ThCr2Si2-type TbIr₂Si₂
functional: r2SCAN
interband imaginary permittivity ε″ at 3 eV: 11
interband imaginary permittivity ε″ at 5 eV: 9.1

triclinic C₂₀H₃₂Ag₂N₆O₆P₂ (P1̄)
functional: r²SCAN+rVV10
elastic stiffness constant C44: 8.8 GPa
elastic stiffness constant C55: 6.7 GPa
elastic stiffness constant C66: 8.6 GPa
elastic stiffness constant C14: 2.3 GPa
elastic stiffness constant C15: -3.9 GPa
elastic stiffness constant C16: -0.7 GPa

monoclinic TaNb₃V₄O₂₀ (Pm)
functional: r2SCAN
r2SCAN E_g w/o SOC: 2.38 eV

CaCuN (P42/mmc), Co on Cu's site
functional: r²SCAN with HSE06 band edges
remark: further charges may be stable
unpaired electron count at charge +1: 3
unpaired electron count at charge 0: 2